Within vdW-DF3-opt2, YGa in Cmcm is found to have a magnetic moment of 0.00 μB/formula unit.
Within DFT-r2SCAN, cubic perovskite BaMoO3 in Pm-3m, #221 is found to have a total magnetic moment of 0.00 μB per formula unit.
ThAu2Ge2 in I4/mmm, #139 was studied in DFT-r2SCAN, where its total magnetic moment equals 0.00 μB per formula unit.
Within r2SCAN+rVV10, NbWS5 in P1, #1 is found to have a net magnetic moment of 0.00 μB/formula unit.